Computed values

rhombohedral Ag7F12Ni (R-3, no. 148) by r²SCAN+U -> formation energy relative to the convex hull 93 meV atom⁻¹, total DOS at the Fermi energy 0.29 per eV per atom, bare linear specific-heat coefficient γ_b 13.8 mJ/(mol K²), crystal density 4.25 g cm⁻³